First-principles data

Ni3Fe4(PO4)6 [P-1] by r²SCAN+U -> bulk modulus divided by modulus of rigidity 1.96, P-wave velocity VP 7.10 km/s, S-wave velocity VS 3.91 km/s, average sound velocity 4.36 km/s, Debye temperature (ΘD) 585 K, minimal lattice thermal conductivity (k_min) 1.7 W/(m K)
CaSiB [P-6m2] by r2SCAN (remark: metallic, and in good metals electrons carry most of the heat) -> bulk modulus divided by modulus of rigidity 1.14, P-wave velocity VP 8.83 km/s, S-wave velocity VS 5.62 km/s, average sound velocity 6.18 km/s, Debye temperature (ΘD) 732 K, minimal lattice thermal conductivity (k_min) 1.8 W/(m K)
Mg5Te4S [I-4m2] by r²SCAN+rVV10 -> bulk modulus divided by modulus of rigidity 2.99, P-wave velocity VP 4.11 km/s, S-wave velocity VS 1.98 km/s, average sound velocity 2.22 km/s, Debye temperature (ΘD) 211 K, minimal lattice thermal conductivity (k_min) 0.46 W/(m K)
Ir5Al6 [Immm] by r2SCAN (remark: metallic, and in good metals electrons carry most of the heat) -> bulk modulus divided by modulus of rigidity 1.89, P-wave velocity VP 5.56 km/s, S-wave velocity VS 3.10 km/s, average sound velocity 3.45 km/s, Debye temperature (ΘD) 424 K, minimal lattice thermal conductivity (k_min) 1.1 W/(m K)
RbAgMgSe2 [Cmme] by r²SCAN+rVV10 -> bulk modulus divided by modulus of rigidity 2.43, P-wave velocity VP 2.85 km/s, S-wave velocity VS 1.47 km/s, average sound velocity 1.64 km/s, Debye temperature (ΘD) 161 K, minimal lattice thermal conductivity (k_min) 0.35 W/(m K)
ScVAu4 [P4/mmm] by r2SCAN (remark: metallic, and in good metals electrons carry most of the heat) -> bulk modulus divided by modulus of rigidity 2.63, P-wave velocity VP 3.86 km/s, S-wave velocity VS 1.94 km/s, average sound velocity 2.17 km/s, Debye temperature (ΘD) 249 K, minimal lattice thermal conductivity (k_min) 0.64 W/(m K)
Ru2Ge3 [Pbcn] by r2SCAN -> bulk modulus divided by modulus of rigidity 1.77, P-wave velocity VP 5.94 km/s, S-wave velocity VS 3.38 km/s, average sound velocity 3.75 km/s, Debye temperature (ΘD) 451 K, minimal lattice thermal conductivity (k_min) 1.2 W/(m K) [observed: Debye temperature 435 K (room-temperature modification, 1.5 to 5 K, calorimetric, heat capacity)]
Cu2CdSiSe2S2 [Fmm2] by r2SCAN -> bulk modulus divided by modulus of rigidity 2.61, P-wave velocity VP 4.75 km/s, S-wave velocity VS 2.39 km/s, average sound velocity 2.68 km/s, Debye temperature (ΘD) 291 K, minimal lattice thermal conductivity (k_min) 0.70 W/(m K)
dithallium oxide [R-3m] by r²SCAN+rVV10 -> bulk modulus divided by modulus of rigidity 2.11, P-wave velocity VP 2.14 km/s, S-wave velocity VS 1.15 km/s, average sound velocity 1.28 km/s, Debye temperature (ΘD) 135 K, minimal lattice thermal conductivity (k_min) 0.31 W/(m K)
Ba5Hf4S13 [I4/mmm] by r²SCAN+rVV10 -> bulk modulus divided by modulus of rigidity 1.84, P-wave velocity VP 4.89 km/s, S-wave velocity VS 2.75 km/s, average sound velocity 3.06 km/s, Debye temperature (ΘD) 309 K, minimal lattice thermal conductivity (k_min) 0.67 W/(m K)
AcCoIrO6 [P312] by r²SCAN+U -> bulk modulus divided by modulus of rigidity 2.90, P-wave velocity VP 5.21 km/s, S-wave velocity VS 2.53 km/s, average sound velocity 2.84 km/s, Debye temperature (ΘD) 357 K, minimal lattice thermal conductivity (k_min) 1.0 W/(m K)
K2PrCl5 [Pnma] by r²SCAN+rVV10 -> bulk modulus divided by modulus of rigidity 1.75, P-wave velocity VP 3.72 km/s, S-wave velocity VS 2.12 km/s, average sound velocity 2.35 km/s, Debye temperature (ΘD) 233 K, minimal lattice thermal conductivity (k_min) 0.49 W/(m K)
Y8Si3Te4Se [R-3m] by r²SCAN+rVV10 (remark: metallic, and in good metals electrons carry most of the heat) -> bulk modulus divided by modulus of rigidity 1.53, P-wave velocity VP 4.92 km/s, S-wave velocity VS 2.91 km/s, average sound velocity 3.22 km/s, Debye temperature (ΘD) 320 K, minimal lattice thermal conductivity (k_min) 0.66 W/(m K)
HfNiAs [Pnma] by r2SCAN (remark: metallic, and in good metals electrons carry most of the heat) -> bulk modulus divided by modulus of rigidity 2.41, P-wave velocity VP 4.91 km/s, S-wave velocity VS 2.54 km/s, average sound velocity 2.84 km/s, Debye temperature (ΘD) 343 K, minimal lattice thermal conductivity (k_min) 0.92 W/(m K)
MnRu [Pm-3m] by r2SCAN (remark: metallic, and in good metals electrons carry most of the heat) -> bulk modulus divided by modulus of rigidity 1.82, P-wave velocity VP 6.09 km/s, S-wave velocity VS 3.43 km/s, average sound velocity 3.82 km/s, Debye temperature (ΘD) 478 K, minimal lattice thermal conductivity (k_min) 1.3 W/(m K)
BaSr7Mn3Ti5O24 [Cm] by r²SCAN+U -> bulk modulus divided by modulus of rigidity 1.51, P-wave velocity VP 7.94 km/s, S-wave velocity VS 4.70 km/s, average sound velocity 5.21 km/s, Debye temperature (ΘD) 683 K, minimal lattice thermal conductivity (k_min) 1.9 W/(m K)